First-principles data

Nb3WO8 (space group Cmmm) was studied in PBEsol, where its cell volume equals 275.7 Å³ and its number of atoms in the cell equals 24.
Within r2SCAN+rVV10, MoTe4Zr (space group Pmmn) is found to have a cell volume of 334.5 Å³ and a number of atoms in the cell of 12.
HgI3Pd (space group P-1) was studied in vdW-DF3-opt2, where its cell volume equals 337.9 Å³ and its number of atoms in the cell equals 10.
Within HSE06, beta-MoSi2 (space group P6222) is found to have a cell volume (9 atoms) of 118.6 Å³ and a volume per atom of 13.17 Å³.
Within r²SCAN, InNi2Sn2 (space group Pmmn) is found to have a cell volume of 180.3 Å³, a number of atoms in the cell of 10 and a volume per atom of 18.03 Å³.
NbSSe2Sn2Te3 (space group Cm) was studied in optPBE-vdW, where its cell volume (Z = 2) equals 549.8 Å³.
Ba2BiF (space group P4/nmm) was studied in r2SCAN+rVV10, where its cell volume equals 264.3 Å³ and its number of formula units Z equals 2.
Within HSEsol, KS4SiY (space group P21) is found to have a cell volume (14 atoms) of 338.4 Å³.
Mg2Sc2S2Se3 (space group P-3m1) was studied in PET-OMat-S+D3(BJ) (machine-learned potential), where its cell volume (9 atoms) equals 213.9 Å³.
Ti2Rh3Al (space group P-3m1) was studied in r²SCAN, where its cell volume (12 atoms) equals 171.2 Å³.
Within PBEsol, Ca2H6Ru (space group Fm-3m) is found to have a cell volume (Z = 4) of 360.9 Å³ and a volume per atom of 10.02 Å³.
Within r²SCAN, BaTe3 (space group P-421m) is found to have a cell volume of 289.7 Å³ and a number of atoms in the cell of 8.
Within EAM (force field), Co5Ni4Pd (space group P3m1) is found to have a cell volume (10 atoms) of 115.2 Å³ and a volume per atom of 11.52 Å³.
Within PBE+D3(BJ), ordered W0.75Mo0.25S2 (space group P-6m2) is found to have a cell volume of 208.5 Å³, a number of atoms in the cell of 12 and a volume per atom of 17.38 Å³.
Within r2SCAN+rVV10, BiAs2InSe2Te4 (space group Pm) is found to have a cell volume (Z = 2) of 586.0 Å³.
Al2CO (space group Ima2) was studied in SevenNet-l3i5+D3(BJ) (machine-learned potential), where its cell volume equals 362.8 Å³ and its number of formula units Z equals 8.